CuBa (R-3m, no. 166) by r2SCAN+rVV10 => quadrupole coupling size (Cu) 28.7 MHz, highest NQR line (Cu) 14.3 MHz